[PBE] Ru4SiPb [P-6m2]: volume of the unit cell = 92.41 Å³, number of formula units Z = 1
[PET-OMat-S (machine-learned potential)] chalcopyrite AgInS2 [I-42d]: volume of the unit cell = 403.6 Å³, number of formula units Z = 4, volume per atom = 25.23 Å³
[r2SCAN-L] Ni5Ag3In4 [P3m1]: volume of the unit cell (12 atoms) = 188.9 Å³, volume per atom = 15.75 Å³
[r²SCAN] Sn4GeSi3 [R3m]: volume of the unit cell (hexagonal axes) = 661.1 Å³, number of atoms in the cell = 24, volume per atom = 27.54 Å³
[r²SCAN] FeGe2SeTe2 [P3m1] (remark: not the ground state): volume of the unit cell = 141.9 Å³, number of atoms in the cell = 6
[HSE06] Cs5F4Br [C2/m]: volume of the unit cell (Z = 2) = 663.9 Å³
[PBEsol] ZnBa2TeO6 [Fm-3m]: volume of the unit cell = 539.8 Å³, number of formula units Z = 4, volume per atom = 13.50 Å³
[MACE-MPA-0+D3(BJ) (machine-learned potential)] C5H5NO3S [P2_1/c]: volume of the unit cell = 616.8 Å³, number of atoms in the cell = 60
[r2SCAN+U] ScWO5 [C2/c]: volume of the unit cell (Z = 4) = 455.6 Å³, volume per atom = 16.27 Å³
[PBE+U] MnV3F14 [C2/m]: volume of the unit cell (Z = 2) = 581.0 Å³, volume per atom = 16.14 Å³
[PBE] KLiHfN2 [P-4m2]: volume of the unit cell = 87.62 Å³, number of atoms in the cell = 5
[BEEF-vdW] Sn2CdPbTe4 [P2/m]: volume of the unit cell (Z = 1) = 268.9 Å³, volume per atom = 33.61 Å³
[PBEsol] Pb2HfZrO6 [R3]: volume of the unit cell (hexagonal axes) = 492.6 Å³, number of formula units Z = 3
[HISS] CuAu4Si [P4/mmm]: volume of the unit cell = 106.3 Å³, number of atoms in the cell = 6, volume per atom = 17.71 Å³
[r²SCAN] ZnCo2 [P2_1/m]: volume of the unit cell = 69.54 Å³, number of formula units Z = 2
[r²SCAN] Ni3Si2Ge2 [Cm]: volume of the unit cell = 189.5 Å³, number of formula units Z = 2